{"formula": "Hg3PbS2Se2", "sg": "Cmm2", "xc": "DFT (PBEsol)", "unit-cell volume [Å³]": 454.7, "number of formula units Z": 2}
{"formula": "hcp aluminium", "sg": "P6_3/mmc", "xc": "vdW-DF", "volume of the unit cell (2 atoms) [Å³]": 34.81}
{"formula": "MgPd2In4", "sg": "R-3m", "xc": "r2SCAN meta-GGA", "unit cell volume (hexagonal axes) [Å³]": 477.8, "number of atoms in the cell": 21}
{"formula": "Pb4CdTe5", "sg": "Immm", "xc": "DFT (PBEsol)", "volume of the conventional unit cell (Z = 2) [Å³]": 643.2}
{"formula": "Ti8RhBi2", "sg": "C2/m", "xc": "r2SCAN meta-GGA", "unit-cell volume (Z = 2) [Å³]": 396.0}
{"formula": "CuAuSn", "sg": "P4/nmm", "xc": "BEEF-vdW", "volume of the conventional unit cell (6 atoms) [Å³]": 125.4, "volume per atom [Å³]": 20.90}
{"formula": "VTiO4", "sg": "Cmmm", "xc": "DFT (PBE)", "unit cell volume (12 atoms) [Å³]": 124.0, "volume per atom [Å³]": 10.33}
{"formula": "Rb2NiMnCl6", "sg": "P4/mmm", "xc": "r2SCANh", "cell volume (Z = 1) [Å³]": 241.2, "volume per atom [Å³]": 24.12}